DFT results

## monoclinic FrVOCl4 (#5)
r²SCAN+U+rVV10 results
Pugh ratio (K/G): 2.27
longitudinal acoustic velocity: 2.36 km s⁻¹
transverse sound velocity: 1.24 km s⁻¹
average sound velocity: 1.39 km s⁻¹
θ_Debye: 137 K
amorphous limit of the lattice thermal conductivity: 0.30 W m-1 K-1

## orthorhombic GeO(120) (#29), outermost layer Ge, subsurface O
r²SCAN+rVV10 results
unoccupied surface-state depth (Ec − Ess): 0.42 eV
isotropic surface stress f (tensile positive): -0.4 N/m

## hexagonal TlMo3Te3 (#176)
r²SCAN + SOC results
remark: The undoped crystal's own electrons and holes change the coefficient by 10 μV/K or more up to 10²⁰ per cm³ at 300 K, up to 10²⁰ at 600 K and up to 10²⁰ at 900 K, and the second set's often at heavier doping and lower temperature too. Those values, of which some even have their sign reversed, hang on the overlap, and on giving electrons and holes the same relaxation time. r2SCAN can close a real gap. HSE06 gives these bands no gap
undoped electrical conductivity over relaxation time along the a axis at 300 K: 1.2 ×10¹⁸ per Ω m s
undoped electrical conductivity over relaxation time along the a axis at 600 K: 1.3 ×10¹⁸ per Ω m s
undoped electrical conductivity over relaxation time along the a axis at 900 K: 1.3 ×10¹⁸ per Ω m s
ratio of c-axis electrical conductivity to relaxation time at 300 K without doping: 120 ×10¹⁸ per Ω m s
ratio of c-axis electrical conductivity to relaxation time at 600 K without doping: 130 ×10¹⁸ per Ω m s
ratio of c-axis electrical conductivity to relaxation time at 900 K without doping: 140 ×10¹⁸ per Ω m s

## zinc-blende CdO
r²SCAN results
isotropic average of the lattice thermal conductivity tensor at 300 K: 15.93 W m-1 K-1
orientation-averaged phonon thermal conductivity at 300 K for isotopically pure material: 16.50 W m-1 K-1